WS2(0001) with a ScB2(0001) overlayer
functional: r2SCAN+rVV10
shortest interatomic distance across the interface: 2.59 Å
interfacial dipole: -0.43 eV

Bi2Te3(0001) with a LiZn(111) overlayer
functional: r2SCAN+rVV10
shortest interatomic distance across the interface: 2.79 Å

Cu2O(110) with a Mg2NF(001) overlayer
functional: r2SCAN+rVV10
shortest interatomic distance across the interface: 1.86 Å

CaS(100) with an IrGe(001) overlayer
functional: r2SCAN+rVV10
shortest interatomic distance across the interface: 2.48 Å
interfacial dipole: 1.55 eV

CaO(100) with a Ba3SnO(100) overlayer
functional: r2SCAN+rVV10
shortest interatomic distance across the interface: 2.77 Å
interfacial dipole: 0.696 eV

GaAs(110) with a NiAl(110) overlayer
functional: r2SCAN+rVV10
shortest interatomic distance across the interface: 2.43 Å
interfacial dipole: 0.352 eV

Pm-3m ScAl3(111) on P-3m1 CaMg2As2(0001)
functional: r2SCAN+rVV10
shortest interatomic distance across the interface: 2.73 Å
interfacial dipole: 1.24 eV

SrSb2O6(10-11) with a Pt(111) overlayer
functional: r2SCAN+rVV10
shortest interatomic distance across the interface: 2.05 Å
interfacial dipole: 0.176 eV

MnTiO3(01-12) with a NiGe(001) overlayer
functional: r2SCAN+rVV10
shortest interatomic distance across the interface: 1.87 Å
interfacial dipole: 0.503 eV

GaAs(100) with a TlBiS2(01-12) overlayer, fit 4
functional: r2SCAN+rVV10
shortest interatomic distance across the interface: 2.31 Å
interfacial dipole: -0.842 eV

CaMg2Bi2(0001) with a Ca(111) overlayer
functional: r2SCAN+rVV10
shortest interatomic distance across the interface: 3.09 Å
interfacial dipole: -0.317 eV

GaP(100) with a NdZn(100) overlayer
functional: r2SCAN+rVV10
shortest interatomic distance across the interface: 2.46 Å
interfacial dipole: -1.80 eV